Q: What does PBE+D3(BJ) give for PtS2Se2V [Pm]?
A: The cell volume (6 atoms) is 112.2 Å³.

Q: What does r2SCAN meta-GGA give for Cu2In2NiRhZr2 [P-4m2]?
A: The volume of the unit cell (Z = 1) is 130.4 Å³.

Task: estimate the HSE06 hybrid DFT result for BeMgSn2As4 [I-42m].
Answer: conventional cell volume 394.5 Å³ and number of atoms in the cell 16

Task: estimate the r2SCAN+rVV10 result for BiCa3P [Pnma].
Answer: cell volume V (20 atoms) 619.6 Å³

Q: What does r2SCAN+D3(BJ) give for TaHfW4Mo2 [P-4m2]?
A: The unit cell volume is 130.3 Å³ and the number of atoms in the cell is 8.

Q: What does rVV10 give for BiLuO3 [R3c]?
A: The conventional cell volume (hexagonal axes, 30 atoms) is 464.7 Å³.

Task: estimate the MS-PBEl result for barium fluorosilicate [Fm-3m].
Answer: cell volume 646.5 Å³, number of formula units Z 4 and volume per atom 20.20 Å³

Task: estimate the r2SCAN-L result for C6HfSi3Ta2 [P3m1].
Answer: unit cell volume (Z = 1) 150.7 Å³ and volume per atom 12.56 Å³

Task: estimate the r2SCAN meta-GGA result for ScHfN2 [P4/mmm].
Answer: unit-cell volume (4 atoms) 45.68 Å³

Q: What does BLYP give for rock-salt cerium monosulfide?
A: The cell volume V (8 atoms) is 201.0 Å³.

Task: estimate the SevenNet-0 (machine-learned potential) result for B2 CdSr.
Answer: cell volume V (Z = 1) 68.05 Å³ and volume per atom 34.03 Å³

Q: What does MACE-MPA-0 (machine-learned potential) give for Ge2PbSr2 [Cmmm]?
A: The unit cell volume (Z = 2) is 295.7 Å³ and the volume per atom is 29.57 Å³.

Q: What does DFT (PBEsol) give for SrCaZr2O6 [Cmmm]?
A: The unit cell volume is 268.5 Å³, the number of atoms in the cell is 20 and the volume per atom is 13.42 Å³.

Q: What does EAM (force field) give for Mo6Ta2W [C2/m]?
A: The volume of the conventional unit cell is 289.9 Å³ and the number of atoms in the cell is 18.

Task: estimate the DFT (PBEsol) result for HfO6SiTa [Imm2].
Answer: unit cell volume (18 atoms) 173.1 Å³

Task: estimate the r2SCAN meta-GGA result for Cu2O5Y2 [Pna21].
Answer: cell volume V 471.6 Å³ and number of formula units Z 4

Task: estimate the vdW-DF3-opt2 result for HfSe5 [Cmcm].
Answer: unit-cell volume 616.1 Å³ and number of atoms in the cell 24

Q: What does DFT (PBEsol) give for ordered Al0.875In0.125N [P-3m1]?
A: The volume of the conventional unit cell is 145.1 Å³ and the number of atoms in the cell is 16.

Task: estimate the AM05 result for HfO4Zr [Cmmm].
Answer: volume of the conventional unit cell 151.9 Å³ and number of formula units Z 2

Q: What does r2SCAN+D3(BJ) give for Hf4ZrS10 [C2/m]?
A: The unit-cell volume (30 atoms) is 668.6 Å³.

Task: estimate the DFT (PBEsol) result for Sn3CSi12 [P3m1].
Answer: cell volume (Z = 1) 330.4 Å³

Task: estimate the MS2 result for ZnAu3 [Pm-3m].
Answer: conventional cell volume (Z = 1) 65.31 Å³ and volume per atom 16.33 Å³

Task: estimate the SevenNet-0 (machine-learned potential) result for IrO2 [P42/mnm].
Answer: volume of the conventional unit cell (6 atoms) 65.98 Å³

Task: estimate the HSE06 hybrid DFT result for Zr3Fe4In [C2/m].
Answer: cell volume V (Z = 2) 244.8 Å³